First-principles data

r2SCAN gives AlYOSe₂ (#129) a unit cell volume (Z = 2) of 192.1 Å³.
r²SCAN+rVV10 predicts that anti-K2NiF4-type Ca₄Sb₂O has a unit cell volume (Z = 2) of 353.2 Å³ and a volume per atom of 25.23 Å³.
r2SCAN predicts that PrLi₃S₃ (#148) has a unit cell volume (hexagonal axes, 42 atoms) of 876.1 Å³.
r2SCAN predicts that Mn6In2C3 (P42/m) has a unit cell volume of 281.8 Å³, a number of formula units Z of 2 and a volume per atom of 12.81 Å³.
r²SCAN+rVV10 predicts that CdPb₆Se₇ (#139) has a unit cell volume of 788.6 Å³ and a number of formula units Z of 2.
Tersoff (force field) predicts that orthorhombic tridymite (SiO₂) (#20) has a unit cell volume (24 atoms) of 377.0 Å³.
HISS+SOC gives Be₄Mg₂S₃Se₃ (#156) a unit cell volume of 219.5 Å³ and a number of atoms in the cell of 12.
PW91 predicts that trigonal BaSi₂ (#164) has a unit cell volume (3 atoms) of 78.06 Å³.
rev-vdW-DF2 predicts that TiOBr (#59) has a unit cell volume of 107.7 Å³ and a number of formula units Z of 2.
r2SCAN predicts that Zn₂AgRh (#123) has a unit cell volume (Z = 1) of 56.88 Å³ and a volume per atom of 14.22 Å³.
MACE-MPA-0 (machine-learned potential) gives CuSc₃S₃Se₂ (#189) a unit cell volume of 270.0 Å³, a number of atoms in the cell of 9 and a volume per atom of 30.00 Å³.
r2SCAN gives Ir₇Ni (#225) a unit cell volume (32 atoms) of 445.1 Å³.
PBE+D3 gives WK₂O₄ (#12) a unit cell volume (28 atoms) of 516.0 Å³.
r2SCAN gives AgBaSbSe₃ (#11) a unit cell volume of 340.8 Å³ and a number of atoms in the cell of 12.
HSE06 gives OsSiS (Pmn21) a unit cell volume of 90.36 Å³ and a number of formula units Z of 2.
r²SCAN+rVV10 predicts that Ga₂CaSi₂ (#164) has a unit cell volume of 103.5 Å³ and a number of formula units Z of 1.